AlLa4O24Sc7Y4 (#1) by r2SCAN → cell volume V (40 atoms) 500.8 Å³
AgInO (#67) by PBE+D3 → cell volume V (12 atoms) 230.6 Å³, volume per atom 19.22 Å³
C8Hf2Nb2Ta3Ti (#1) by MACE-MPA-0 (machine-learned potential) → cell volume V (Z = 1) 182.6 Å³
Al2As4CdGe (#121) by r2SCAN+rVV10 → cell volume V (Z = 2) 379.4 Å³
WZ AlAs by r2SCAN+D3(BJ) → cell volume V 90.58 Å³, number of atoms in the cell 4
CrKO3Sb (#44) by PBEsol → cell volume V 175.1 Å³, number of formula units Z 2, volume per atom 14.59 Å³
YHfRh (Pnma) by r2SCAN → cell volume V 264.6 Å³, number of formula units Z 4, volume per atom 22.05 Å³
CuZrF6 (P-1) by r2SCAN → cell volume V (Z = 1) 114.3 Å³
Cr2CGe MAX phase (P63/mmc) by PET-OMat-S (machine-learned potential) → cell volume V 89.64 Å³, number of atoms in the cell 8
Lu6O12W (#148) by r2SCAN → cell volume V (hexagonal axes) 727.9 Å³, number of formula units Z 3
CsSc12Se15 (#189) by r2SCAN → cell volume V (28 atoms) 714.0 Å³
pyrite-type SiP2 (Pa-3) by r2SCAN+D3(BJ)-ATM+SOC → cell volume V 185.2 Å³, number of formula units Z 4
Se5TeW3 (#8) by GFN1-xTB (tight binding) (remark: doubtful: it relaxed to a cell whose proportions differ from the given one's by over 8%) → cell volume V (Z = 2) 339.8 Å³
Nb7Ni6 (R-3m) by PET-OMAD-S (machine-learned potential) → cell volume V (hexagonal axes) 548.5 Å³, number of formula units Z 3
Hg2SSe (#122) by vdW-DF2 → cell volume V 511.1 Å³, number of formula units Z 4
GaMn (#198) by HISS (remark: doubtful) → cell volume V (Z = 4) 138.3 Å³
Bi2Na5 (#166) by r2SCAN → cell volume V (hexagonal axes) 597.9 Å³, number of formula units Z 3
O2Sn (#15) by r2SCAN → cell volume V (Z = 8) 388.6 Å³
SnTi4Zn3 (#51) by r2SCAN → cell volume V (Z = 2) 261.6 Å³
double perovskite AgCs2F6In by r2SCAN → cell volume V 743.2 Å³, number of formula units Z 4
hexagonal GePd2 by HSE12s → cell volume V 133.5 Å³, number of formula units Z 3
Mg5Zn (#189) by PBEsol → cell volume V (6 atoms) 123.4 Å³, volume per atom 20.56 Å³
Cl9Cu2FeK3 (#164) by r2SCAN+U → cell volume V (15 atoms) 345.8 Å³
AsGa2N4Sb3 (#160) by SevenNet-l3i5 (machine-learned potential) → cell volume V (hexagonal axes) 595.9 Å³, number of atoms in the cell 30, volume per atom 19.86 Å³